Simulation summary

compound	space group	theory	remark	result
Na₂SmBiSe₄	P2/m	r²SCAN+rVV10	4f levels left out	energy above hull 2 meV/atom; density 5.70 g/cm³; formation energy with spin-orbit coupling -1.380 eV/atom
PrHBr2	R3m	r²SCAN+rVV10	4f levels left out	energy above hull 0.0 meV/atom; density 5.10 g/cm³